Calculated properties

r2SCAN+rVV10 gives NiCoTe4 (space group C2/m) a magnitude of the Co quadrupole coupling constant of 22.3 MHz and a highest zero-field quadrupole resonance frequency of the Co nuclei of 4.77 MHz.
r2SCAN (on a learned potential's structures, which DFT didn't relax again where its forces were small, with any size correction from that potential's own relaxations) predicts that HfZr2O6 (space group P4_2/nmc) (ion: Cu, by: interstitial, directions: 1) has an interstitial Cu migration barrier along the lowest-energy path of 1.40 eV.
r2SCANh gives hexavanadium tridecaoxide (V6O13) (space group C2/m) a magnetic moment per atom of 0.21 μB per atom.
r2SCAN+U gives CuCo2AuO4 (space group R-3m) (temperature: 300) a phonon thermal conductivity κ_ph in the direction where it is highest, from the Boltzmann equation with r2SCAN+U at room temperature of 75.40 W/m-K, a κ_l,avg (300 K, isotopically pure, BTE, r²SCAN+U) of 65.47 W/m-K, a four-phonon scattering fraction for heat-carrying modes at room temperature from the Boltzmann transport equation with r2SCAN+U of 7.5 %, a phonon mean free path at 50% cumulative lattice thermal conductivity at room temperature (BTE, r2SCAN+U) of 82.5 nm, a κ_ph,a (300 K, r2SCAN+U BTE) of 75.40 W/m-K and a lattice thermal conductivity along the b axis at room temperature (BTE, r2SCAN+U) of 75.40 W/m-K.
HSE06 predicts that Ta2Ru (space group P-3m1) has a min. optical phonon freq. at Γ (imag. as negative) of 140.2 cm-1.
HSE06 predicts that HfZrSbAs (space group P-3m1) has a density of states within about 0.4 eV of the Fermi energy of 0.232 states/eV per atom.
PBEsol gives Ca2TiS2Se2 (space group I4/mmm) a formation energy from the elements of -1.59 eV atom⁻¹.
r2SCAN gives Rh2HfAl (space group I4/mmm) a formation energy from the elements of -1.09 eV atom⁻¹.